DFT results

Crystal; Space group; Method; Volume of the unit cell [Å³]; Number of formula units Z; Volume per atom [Å³]
FeNi2AuN; P4/mmm, no. 123; DFT (r2SCAN); 56.60; 1; 11.32